DFT results

Calculations on a (11-20) film of Rb4BeP2 (about 9 Å thick (on the ordered crystal's own axes), with Sn for the outermost Be) with DFT (r2SCAN) yield a CBM depth below vacuum of 2.3 eV.
Calculations on a (101) film of CdO (about 10 Å thick, with Hg for the outermost Cd) with WC yield a CBM depth below vacuum of 5.0 eV.
Calculations on a (010) slab of Y2SiO4(CO3) [P-1, no. 2] (terminated by O (out of OC), with C (out of OC) and O beneath, from the bulk band edges) with DFT (r2SCAN) yield a CBM depth below vacuum of 2.4 eV.
With DFT (r2SCAN), we obtain for a (010) slab of Ca3InN3 [Cmcm, no. 63] (Ca-terminated, with Ca2N3 beneath, from the bulk band edges) a CBM depth below vacuum of 2.9 eV.
Calculations on the (0001) surface of LaInPO [R-3m] (ending in O over La, from the bulk band edges) with hybrid DFT (HSE06) yield a CBM depth below vacuum of 1.2 eV.
With DFT (r2SCAN), we obtain for a (001) slab of Sr2RhSbO6 [P21/c, no. 14] (terminated by 2 O, with RhSb beneath, from the bulk band edges) a CBM depth below vacuum of 4.5 eV.
Calculations on a (110) slab of As2SeS2 [P21/c, no. 14] (terminated by half a plane of S, with As, half a plane of S, As, S, As, half a plane of S and Se beneath, from the bulk band edges) with hybrid DFT (HSE06) yield a CBM depth below vacuum of 4.2 eV.
With hybrid DFT (HSE06), we obtain for the (001) surface of Ag2HgI4 [I-4] (ending in half a plane of Ag over 2 I, from the bulk band edges) a CBM depth below vacuum of 4.4 eV.